DFT results

We ran PET-OMAD-S (machine-learned potential) on Si5C3Ge2 (I-4m2) (ε_biax = +1.6% in the (001) plane) and found that its total energy per atom referenced to zero strain is 2.829 meV/atom and its mean biaxial stress (tension positive) is 2.166 GPa.
When GeHfO3 (Pm-3m) is calculated with HSE06 hybrid DFT, the average electron effective mass is 0.30 m₀.